Simulation summary

With r²SCAN, we obtain for YSe on BeTe(110) an interface energy of -0.51 J/m².

Calculations on LaC2 on SiGe(110) with r²SCAN yield an interface energy of 0.20 J/m².

With r²SCAN, we obtain for a copper/aluminum nitride (10-10) stack an interface energy of 2.40 J/m².

Calculations on Nb on ZnSe(001) with r²SCAN yield an interface energy of 0.32 J/m².

With r²SCAN, we obtain for NbNi3 on InAs(001) an interface energy of 0.79 J/m².

With r²SCAN, we obtain for a titanium digermanide/zinc telluride (110) stack an interface energy of 1.05 J/m².

With r²SCAN, we obtain for a rhodium germanide/cadmium sulfide (000-1) stack an interface energy of 1.34 J/m².

With r²SCAN, we obtain for a Ti$_2$Cu$_3$/3C-SiC(001) stack an interface energy of 0.42 J/m².

Calculations on a niobium digermanide/diamond(110) stack with r²SCAN yield an interface energy of 3.75 J/m².

With r²SCAN, we obtain for a molybdenum monoboride/β-Ga$_2$O$_3$(100) stack an interface energy of 2.50 J/m².

With r²SCAN, we obtain for a LaNi$_3$/indium phosphide (001) stack an interface energy of -1.45 J/m².

With r²SCAN, we obtain for Nb3Ir on c-BN(001) an interface energy of 3.26 J/m².

Calculations on a gadolinium monosilicide/gallium arsenide (001) stack with r²SCAN yield an interface energy of -0.90 J/m².

Calculations on PtSi on 4H-SiC(0001) with r²SCAN yield an interface energy of 1.30 J/m².

Calculations on a nickel/Cd$_2$SeTe(001) stack with r²SCAN yield an interface energy of 1.18 J/m².

With r²SCAN, we obtain for a tin/aluminum antimonide (001) stack an interface energy of 0.23 J/m².

With r²SCAN, we obtain for a dicopper antimonide/N-terminated diamond(001) stack an interface energy of 3.59 J/m².

With r²SCAN, we obtain for an YPt$_3$/N-terminated diamond(001) stack an interface energy of 2.85 J/m².

Calculations on VN on diamond(001) with r²SCAN yield an interface energy of 3.64 J/m².

Calculations on a tungsten digermanide/H-terminated diamond(111) stack with r²SCAN yield an interface energy of 0.31 J/m².

With r²SCAN, we obtain for a CuAl/indium phosphide (001) stack an interface energy of 0.84 J/m².